With HSE, we obtain for ScY2N3 in Immm a calculated smallest valence-to-conduction band separation at the same k-point of 1.55 eV and a calculated SOC-corrected band gap of 1.01 eV.